Formula  Method  Remark  Result
P21/c ZrO2(11-1) on C2/c BiO2(11-1)  r2SCAN+rVV10  -  work of separation 0.903 J/m²; shortest distance across 2.11 Å; interface dipole 0.570 eV
film of Zn(0001) on FeB-structured TiSi(001)  r2SCAN+rVV10  -  work of separation 2.01 J/m²; work of adhesion (at most twice the metal's surface energy) 1.15 J/m²; contact angle 0 degrees; spacing 1.89 Å
BaO$_{2}$(001)/rhombohedral MoS$_{2}$(0001) stack  r2SCAN+rVV10  -  work of separation 0.40 J/m²; shortest distance across 2.99 Å; interface dipole -0.42 eV
Pr$_{2}$O$_{2}$Se(0001)/hexagonal MoTe$_{2}$(0001) stack  r2SCAN+rVV10  -  work of separation 0.376 J/m²; shortest distance across 3.17 Å; interface dipole -0.105 eV
Ca$_{2}$Sn(100)/SrSe(100) stack  r2SCAN+rVV10  -  work of separation 0.633 J/m²; shortest distance across 2.86 Å; interface dipole 0.400 eV
Au(100)/SrCN$_{2}$(01-12) stack, coincidence cell 2  r2SCAN+rVV10  this method failed a lab check: work of separation  work of separation 0.702 J/m²
ThSe$_{2}$(101)/InAs(110) stack  r2SCAN+rVV10  -  work of separation 0.59 J/m²; shortest distance across 2.79 Å; interface dipole 0.39 eV
PtCoO$_{2}$(0001)/AgGaTe$_{2}$(101) stack, coincidence cell 2  r2SCAN+rVV10  this method failed a lab check: work of separation  work of separation 3.19 J/m²
Na$_{2}$Se(111)/InP(110) stack  r2SCAN+rVV10  -  work of separation 0.370 J/m²; shortest distance across 2.67 Å; interface dipole -1.90 eV
R-3m Bi2Te2Se(0001) on Pmn21 Cu2HgSiS4(010)  r2SCAN+rVV10  -  work of separation 0.271 J/m²; shortest distance across 3.50 Å; interface dipole -0.0471 eV
MgCl$_{2}$(0001)/TiO$_{2}$(100) [P4$_{2}$/mnm] stack  r2SCAN+rVV10  -  work of separation 0.169 J/m²; shortest distance across 2.99 Å; interface dipole -0.0763 eV
In(101)/Co$_{2}$MnSi(111) stack  r2SCAN+rVV10  -  work of separation 2.83 J/m²; shortest distance across 2.52 Å; contact potential -0.01 eV